{"compound": "trigonal GeP", "space_group": "P-3m1, no. 164", "method": "r2SCAN+rVV10", "remark": "doubtful", "unit cell volume (4 atoms) [Å³]": 86.86, "volume per atom [Å³]": 21.71}